Simulation summary

| crystal | space group | case | lab value | functional | result |
|---|---|---|---|---|---|
| Cd₂ZnAsI₃ | No. 38 | - | - | DFT-r2SCAN | density ρ 5.05 g/cm³; E_hull (compound itself excluded from the hull) 3 meV/atom; cohesive energy 2.01 eV/atom |
| potassium hexafluoroaurate | No. 148 | - | - | DFT-r2SCAN | density ρ 4.98 g/cm³; cohesive energy 2.89 eV/atom |
| Sr₂Ir₂Sn | No. 15 | - | - | DFT-r2SCAN | density ρ 9.09 g/cm³; cohesive energy 4.77 eV/atom; DOS at the Fermi level 0.19 per eV per atom |
| palladium diselenide | No. 58 | - | PdSe2 (distorted pyrite-type orthorhombic, Pbca): density = 6.77 g/cm³ | DFT-r2SCAN | density ρ 6.26 g/cm³; cohesive energy 3.33 eV/atom |
| LaCuAs₂ | No. 129 | - | - | DFT-r2SCAN | density ρ 7.00 g/cm³; E_hull (compound itself excluded from the hull) 7 meV/atom; cohesive energy 4.38 eV/atom; DOS at the Fermi level 0.24 per eV per atom |
| RbNaCdO₂ | No. 119 | - | - | DFT-r2SCAN | density ρ 4.52 g/cm³; E_hull (compound itself excluded from the hull) 96 meV/atom; cohesive energy 2.93 eV/atom |
| Au3Mo4F32 | P-1 | - | - | r2SCAN+U | density ρ 3.57 g/cm³; E_hull (compound itself excluded from the hull) 44 meV/atom |
| Pr₆Fe₁₃Sb | No. 140 | - | - | DFT-r2SCAN | density ρ 7.13 g/cm³; E_hull (compound itself excluded from the hull) 27 meV/atom; DOS at the Fermi level 0.70 per eV per atom |
| Be₆Ti₅N₉ | No. 166 | - | - | DFT-r2SCAN | density ρ 4.26 g/cm³; E_hull (compound itself excluded from the hull) 47 meV/atom; cohesive energy 6.00 eV/atom; DOS at the Fermi level 0.23 per eV per atom |
| CuPS | No. 44 | - | - | DFT-r2SCAN | density ρ 4.08 g/cm³; cohesive energy 3.68 eV/atom |
| ScCoSn | Pnma | no spin | - | DFT-r2SCAN | density ρ 6.85 g/cm³; cohesive energy 4.41 eV/atom; DOS at the Fermi level 0.30 per eV per atom |
| Ho₃ScS₆ | No. 146 | - | - | r2SCAN+rVV10 | density ρ 5.13 g/cm³; E_hull (compound itself excluded from the hull) 38 meV/atom |
| Ba₂LaCuSe₄ | No. 36 | - | - | r2SCAN+rVV10 | density ρ 5.50 g/cm³; E_hull (compound itself excluded from the hull) 41 meV/atom; cohesive energy 4.92 eV/atom |
| CoMnSe₂ | No. 115 | - | - | DFT-r2SCAN | density ρ 4.89 g/cm³ |
| La₂Pd₂Pb | No. 127 | - | - | DFT-r2SCAN | density ρ 9.16 g/cm³; E_hull (compound itself excluded from the hull) -44 meV/atom; cohesive energy 4.68 eV/atom; DOS at the Fermi level 0.52 per eV per atom |
| BiVO4 | Cc | - | BiVO4 (pucherite, Pbcn): density = 6.69 g/cm³ | DFT-PBE | density ρ 5.41 g/cm³; E_hull (compound itself excluded from the hull) 64 meV/atom; cohesive energy 5.32 eV/atom |
| glaserite-type K₃NaMo₂O₈ | No. 164 | - | - | DFT-r2SCAN | density ρ 3.22 g/cm³; E_hull (compound itself excluded from the hull) 5 meV/atom; cohesive energy 4.95 eV/atom |
| Ca₂EuSbN | No. 123 | - | - | DFT-r2SCAN | density ρ 5.15 g/cm³; cohesive energy 3.99 eV/atom; DOS at the Fermi level 0.386 per eV per atom |
| KLaSiS₄ | No. 11 | - | KLaSiS4 (monoclinic): density = 3.127 g/cm³ (single crystal, from X-ray cell) | DFT-PBE | density ρ 2.96 g/cm³; E_hull (compound itself excluded from the hull) -48 meV/atom; cohesive energy 4.62 eV/atom |
| K2CrO3 | C2/c | - | - | r2SCAN+U | density ρ 3.22 g/cm³ |
| diamminenickel(II) iodide | No. 44 | - | - | r2SCAN+rVV10 | density ρ 3.90 g/cm³; E_hull (compound itself excluded from the hull) 14 meV/atom; cohesive energy 3.30 eV/atom |
| Ta₂RuRhSb₂ | No. 122 | - | - | DFT-PBE | density ρ 11.29 g/cm³; E_hull (compound itself excluded from the hull) 97 meV/atom; cohesive energy 5.98 eV/atom; DOS at the Fermi level 1.15 per eV per atom |
| Ni₇O₈ | No. 123 | - | - | r2SCAN+U | density ρ 6.31 g/cm³; E_hull (compound itself excluded from the hull) 45 meV/atom; DOS at the Fermi level 0.27 per eV per atom |
| BeCdZnTe₃ | No. 156 | - | - | DFT-PBEsol | density ρ 5.641 g/cm³; mean nearest-neighbour distance 2.562 Å; a-axis lattice constant 4.270 Å; unit-cell edge length c 10.62 Å; ⟨dNN⟩ (Cd site, 4-fold coordination) 2.757 Å |
| BiBrF₂ | No. 160 | - | - | vdW-DF-cx | density ρ 7.03 g/cm³ |
| rubidium tetraperoxotantalate | No. 121 | - | - | DFT-r2SCAN | density ρ 4.67 g/cm³; E_hull (compound itself excluded from the hull) 96 meV/atom; cohesive energy 4.31 eV/atom |
| rhodium vanadate | No. 113 | - | - | DFT-r2SCAN | density ρ 5.99 g/cm³; E_hull (compound itself excluded from the hull) -26 meV/atom; cohesive energy 5.42 eV/atom |
| CaAl2Si2-type BaMg₂As₂ | - | - | - | DFT-PBE | density ρ 4.07 g/cm³; cohesive energy 3.13 eV/atom |
| HfCo₃B | No. 221 | - | - | DFT-r2SCAN | density ρ 10.73 g/cm³; cohesive energy 5.65 eV/atom; DOS at the Fermi level 0.25 per eV per atom |
| sodium hexafluorophosphate | No. 87 | - | NaPF6 (cubic, Fm-3m): density = 2.505 g/cm³ | DFT-r2SCAN | density ρ 2.48 g/cm³; E_hull (compound itself excluded from the hull) 6 meV/atom; cohesive energy 4.17 eV/atom |
| Cs₃Ag₂Ge₂Cl₉ | No. 8 | - | - | DFT-r2SCAN | density ρ 3.68 g/cm³; cohesive energy 3.09 eV/atom |
| Ra₂MnNbO₆ | No. 139 | - | - | r2SCAN+U+rVV10 | density ρ 8.29 g/cm³; E_hull (compound itself excluded from the hull) 23 meV/atom |